DFT results

According to r²SCAN+U, LiNiMn₂F₇ [P-1, #2] has a unit-cell volume of 254.5 Å³ and a number of atoms in the cell of 22.

At the PET-OMat-S (machine-learned potential) level, Ti₂FeCoSb₂ [I-42d, #122] shows a unit-cell volume (24 atoms) of 414.5 Å³.

According to DFT (r2SCAN), V16N17 [P-6m2] has a unit-cell volume of 280.2 Å³ and a number of formula units Z of 1.

At the DFT-PBE level, MgSnO2 [P-6m2] shows a unit-cell volume (4 atoms) of 63.88 Å³.

At the r²SCAN+rVV10 level, Cs₂LiVO₄ [Cmc2₁, #36] shows a unit-cell volume (32 atoms) of 588.2 Å³.

At the PET-OMat-S (machine-learned potential) level, Mg₂AlNbS₆ [R3, #146] shows a unit-cell volume (hexagonal axes) of 614.7 Å³ and a number of formula units Z of 3.

According to DFT (r2SCAN), TmPdSn [P-62m, #189] has a unit-cell volume of 188.7 Å³ and a number of formula units Z of 3.

At the DFT (r2SCAN) level, ZrS₂ [Fd-3m, #227] shows a unit-cell volume (Z = 16) of 1146 Å³.

At the DFT-PBEsol level, VTa₃Nb₂C₃ [P3m1, #156] shows a unit-cell volume of 118.9 Å³ and a number of atoms in the cell of 9.

According to DFT-PBEsol, NaZnSb [P4/nmm, #129] has a unit-cell volume of 142.9 Å³ and a number of formula units Z of 2.

At the vdW-DF level, AgI [F-43m, #216] shows a unit-cell volume (Z = 4) of 317.0 Å³ and a volume per atom of 39.63 Å³.

At the MACE-MPA-0+D3(BJ) (machine-learned potential) level, Ta₄Ir₅Sb₅ [I-4, #82] shows a unit-cell volume (Z = 2) of 578.9 Å³.